DFT results

When L-Mg$_{2}$NF is calculated with r2SCAN, the volume of the unit cell (Z = 4) is 175.0 Å³.
When Hf3Co4Ge4 (Immm) is calculated with r2SCAN, the unit cell volume is 318.7 Å³ and the number of formula units Z is 2.
When Hf$_{2}$Cu (#123) is calculated with r2SCAN, the cell volume V is 111.1 Å³ and the number of formula units Z is 2.
We ran r2SCAN on MgScAu$_{2}$Si$_{2}$ (#187) and found that its unit cell volume is 104.9 Å³ and its number of atoms in the cell is 6.